- β-hafnium molybdate: DFT (r2SCAN) magnetic moment 0.00 μB per atom
- Pr2Cu2O5 [#55]: hybrid DFT (HSE06) (remark: 4f moments left out) highest Cu on-site moment magnitude within atom-centered spheres 0.68 μB
- BaCo2O3 [#43]: r²SCANh cell volume per atom 14.6 Å³/atom
- Pnma PtSi(100) on Fm-3m BaF2(110): r²SCAN+rVV10 with HSE06 band edges (remark: this method failed a lab check: a barrier's change between two metals on one substrate) E_c − E_F at the interface 3.27 eV, E_F − E_v at the interface 5.56 eV